| Formula | Space group | System | Method | Result |
|---|---|---|---|---|
| Ga$_{2}$SnTe | I$\bar{4}$2d, No. 122 | - | r²SCAN+rVV10 | constant-volume specific heat capacity at 298 K 0.248 kJ/(kg K) |
| scandium carbodiimide (Sc$_{2}$(CN$_{2}$)$_{3}$) | R$\bar{3}$c, No. 167 | (11$\bar{2}$0) face, terminated by CN$_{4}$ over 2 C, from the bulk band edges | HSE | surface ionization potential 7.81 eV |
| Co$_{2}$Ni$_{2}$RuSi$_{10}$ | R3m, No. 160 | - | r²SCAN | atomic volume 13.1 Å^3/atom |
| MgCdZn3Te5 | R3m | - | MACE-MPA-0+D3(BJ) (machine-learned potential) | atomic volume 30.8 Å^3/atom |